SCAN run on AlGaSb2 (P3m1) finished: conventional cell volume = 116.0 Å³, number of formula units Z = 1
r2SCAN+rVV10 run on TiOs2Ge (Fm-3m) finished: conventional cell volume (16 atoms) = 223.5 Å³, volume per atom = 13.97 Å³